Computed values

Q: What does HSE06 give for NiLa (#63)?
A: The volume of the unit cell is 182.9 Å³ and the number of formula units Z is 4.

Q: What does MACE-MPA-0 (machine-learned potential) give for NbRu (Cmcm)?
A: The volume of the unit cell (8 atoms) is 130.9 Å³.

Q: What does r²SCAN give for Rb5AuO (C2/c)?
A: The volume of the unit cell (Z = 4) is 1344 Å³.

Task: estimate the HSE12s result for InCuNi2 (#123).
Answer: volume of the unit cell (4 atoms) 52.16 Å³ and volume per atom 13.04 Å³

Q: What does MACE-MPA-0 (machine-learned potential) give for LuTaO4 (P-4m2)?
A: The volume of the unit cell (Z = 1) is 66.96 Å³.

Q: What does PET-MAD-S 1.6 (machine-learned potential) give for disodium acetylide (NaC) (#71)?
A: The volume of the unit cell is 142.9 Å³ and the number of formula units Z is 4.

Q: What does r²SCAN give for Be2SiON2 (#26)?
A: The volume of the unit cell is 188.9 Å³ and the number of formula units Z is 4.

Q: What does HSE06 give for NiYBaO4 (#62)?
A: The volume of the unit cell is 735.3 Å³ and the number of formula units Z is 8.

Q: What does SG4 give for Zr3N (#167)?
A: The volume of the unit cell (hexagonal axes, 24 atoms) is 425.0 Å³.

Task: estimate the rev-vdW-DF2 result for SnCdAgCuS2Te2 (#5).
Answer: volume of the unit cell 447.9 Å³ and number of atoms in the cell 16

Task: estimate the r2SCAN+rVV10 result for Nb2SeS2 (C2221).
Answer: volume of the unit cell (40 atoms) 765.6 Å³

Task: estimate the r²SCAN result for Be5Fe (F-43m).
Answer: volume of the unit cell (Z = 4) 201.7 Å³

Task: estimate the HSE06 result for KSe (P63/mmc).
Answer: volume of the unit cell 279.1 Å³ and number of atoms in the cell 8

Task: estimate the PBEsol result for Fe5WSi4 (P4/mmm).
Answer: volume of the unit cell (10 atoms) 106.7 Å³

Task: estimate the PBEsol result for Hg2AsI (#160).
Answer: volume of the unit cell (hexagonal axes, 12 atoms) 400.6 Å³

Q: What does PBEsol+D3(BJ) give for RbClF (#139)?
A: The volume of the unit cell (12 atoms) is 276.9 Å³.

Q: What does r²SCAN give for Ruddlesden-Popper bilayer calcium ruthenate?
A: The volume of the unit cell (Z = 4) is 579.8 Å³.

Q: What does MACE-MPA-0 (machine-learned potential) give for RhLiO2 (#227)?
A: The volume of the unit cell (Z = 16) is 634.4 Å³.

Task: estimate the PBEsol result for SrTi2B2O7 (R32).
Answer: volume of the unit cell (hexagonal axes) 562.4 Å³ and number of formula units Z 3

Q: What does GFN1-xTB (tight binding) give for wurtzite AlP (P63mc)?
A: The volume of the unit cell (4 atoms) is 86.01 Å³.

Task: estimate the PBE result for Mn5Ge3C (#193).
Answer: volume of the unit cell 219.1 Å³ and number of formula units Z 2

Q: What does r2SCAN+rVV10 give for Al4InP5 (#82)?
A: The volume of the unit cell is 426.4 Å³ and the number of atoms in the cell is 20.

Task: estimate the r2SCAN+rVV10 result for SnInRb2Br5 (#36).
Answer: volume of the unit cell (Z = 4) 1280 Å³

Q: What does r2SCAN+rVV10 give for chalcopyrite lithium indium ditelluride?
A: The volume of the unit cell is 522.9 Å³ and the number of atoms in the cell is 16.